Formula	Space group	Case	Functional	Remark	Result	measured
Ni3Sn4 with Zn substituted for 2 of the 9 Ni atoms	-	-	r²SCAN	-	relative volume of formation -10.0 %; formation energy -0.176 eV/atom; E_hull (compound itself excluded from the hull) 0.023 eV/atom	-
amorphous ZrO2–GeO2–HfO2 (90 mol% ZrO2, 5 mol% GeO2, 5 mol% HfO2)	-	-	r²SCAN+rVV10	a learned potential made the glass	vibrational entropy at 300 K 2.25 k_B per atom; energy of zero-point motion 68.8 meV/atom	-
VS	P63/mmc	-	harmonic phonons (r²SCAN, with PBEsol+U's Born charges)	-	r2SCAN vibrational entropy at 298 K 48.4 J/(mol K); r²SCAN-calculated harmonic lattice heat capacity Cv at 298 K 44.2 J/(mol K); softest unstable phonon frequency calculated with the r2SCAN functional (negative, or 0 if there is none) 0 cm-1; centre of gravity of the r²SCAN vibrational density of states 243 cm-1; vibrational zero-point energy at the r²SCAN level 45.2 meV/atom; phonon cutoff frequency from r2SCAN 372 cm-1	standard entropy = 60.7 J/(mol K) (B8, 298 K)
AlGaPt	F-43m	-	r²SCAN	-	formation energy relative to the convex hull 8 meV/atom; crystal binding energy relative to isolated atoms 4.84 eV per atom; total density of states (TDOS) at EF 0.36 per eV per atom; bare electronic specific heat coefficient γ 2.58 mJ/(mol K²); ρ_calc 9.37 g/cc; formation energy E_f calculated with spin–orbit coupling (SOC) -0.796 eV per atom	-
InAuCa4N2	Amm2	-	r²SCAN	-	formation energy relative to the convex hull 30 meV/atom; crystal binding energy relative to isolated atoms 3.82 eV per atom; total density of states (TDOS) at EF 0.22 per eV per atom; bare electronic specific heat coefficient γ 4.16 mJ/(mol K²); ρ_calc 4.95 g/cc; formation energy E_f calculated with spin–orbit coupling (SOC) -0.852 eV per atom	-
Al3V4Ta	Pmmm	-	r²SCAN	-	crystal binding energy relative to isolated atoms 4.89 eV per atom; total density of states (TDOS) at EF 0.52 per eV per atom; bare electronic specific heat coefficient γ 9.84 mJ/(mol K²); ρ_calc 6.47 g/cc; formation energy E_f calculated with spin–orbit coupling (SOC) -0.217 eV per atom	-
ZnBaGe	P6_3/mmc	-	r²SCAN	-	isochoric molar heat capacity at 50 K 36.3 J/(mol K); isochoric molar heat capacity at 100 K 59.7 J/(mol K); isochoric molar heat capacity at 200 K 70.5 J/(mol K); isochoric molar heat capacity at 298 K 72.9 J/(mol K); isochoric molar heat capacity at 600 K 74.4 J/(mol K); isochoric molar heat capacity at 1000 K 74.7 J/(mol K)	-
B11 TiAu	P4/nmm	-	r²SCAN	-	50 K vibrational entropy 9.0 J/(mol K); 100 K vibrational entropy 25.8 J/(mol K); 200 K vibrational entropy 52.6 J/(mol K); 298 K vibrational entropy 70.6 J/(mol K); 600 K vibrational entropy 104.4 J/(mol K); 1000 K vibrational entropy 129.6 J/(mol K)	-
Ga2PdY2	C2/m	-	r²SCAN	-	formation energy relative to the convex hull 19 meV/atom; crystal binding energy relative to isolated atoms 4.46 eV per atom; total density of states (TDOS) at EF 0.52 per eV per atom; bare electronic specific heat coefficient γ 6.15 mJ/(mol K²); ρ_calc 6.56 g/cc	-
AuPdRhNb	I-4m2	-	r²SCAN	-	formation energy relative to the convex hull 30 meV/atom; crystal binding energy relative to isolated atoms 5.23 eV per atom; total density of states (TDOS) at EF 0.42 per eV per atom; bare electronic specific heat coefficient γ 3.92 mJ/(mol K²); ρ_calc 13.26 g/cc; formation energy E_f calculated with spin–orbit coupling (SOC) -0.400 eV per atom	-
CaMg2H6	P-31m	-	r²SCAN, harmonic, at constant volume	-	r²SCAN-calculated harmonic lattice heat capacity Cv at 298 K 107.1 J/(mol K)	-
Sn2Au4Ba3	C2/m	-	r²SCAN	-	formation energy relative to the convex hull 59 meV/atom; crystal binding energy relative to isolated atoms 3.68 eV per atom; total density of states (TDOS) at EF 0.63 per eV per atom; bare electronic specific heat coefficient γ 13.41 mJ/(mol K²); ρ_calc 8.59 g/cc; formation energy E_f calculated with spin–orbit coupling (SOC) -0.751 eV per atom	-
InYLa2N	P4/mmm	-	r²SCAN+rVV10	-	formation energy relative to the convex hull 38 meV/atom; crystal binding energy relative to isolated atoms 5.13 eV per atom; total density of states (TDOS) at EF 0.42 per eV per atom; bare electronic specific heat coefficient γ 5.00 mJ/(mol K²); ρ_calc 6.50 g/cc	-
HfFe4Pd	F-43m	+6.75% shear strain between [110] and [001]	PBEsol+DMFT	-	Sommerfeld coefficient γ 163.20 mJ/(mol K²)	-
PdMoHf2	Fm-3m	-	PBEsol+DMFT	-	Sommerfeld coefficient γ 4.184 mJ/(mol K²)	-
Os2Th2Ge2C	C2/m	-	r²SCAN	-	formation energy relative to the convex hull 0.0 meV/atom; crystal binding energy relative to isolated atoms 6.81 eV per atom; total density of states (TDOS) at EF 0.62 per eV per atom; bare electronic specific heat coefficient γ 10.29 mJ/(mol K²); ρ_calc 12.55 g/cc; formation energy E_f calculated with spin–orbit coupling (SOC) -0.598 eV per atom	-